Simulation summary

amorphous Ti47Zr27Al26; DFT (r2SCAN) (remark: a learned potential made the glass; some cells are partly ordered; this method failed its lab check); κ_total at 300 K 4.49 W/(m·K); electron thermal conductivity at 300 K 3.85 W/(m·K); phonon thermal conductivity at 300 K 0.64 W/(m·K)